DFT results

formula & symmetry & functional & result \\
\hline
AlSF & P3m1 & r2SCAN meta-GGA & cell volume 58.47 Å³; number of atoms in the cell 3; volume per atom 19.49 Å³ \\
Zn3InGaO6 & R3m & DFT-LDA & volume of the conventional unit cell (hexagonal axes, 33 atoms) 378.0 Å³; volume per atom 11.45 Å³ \\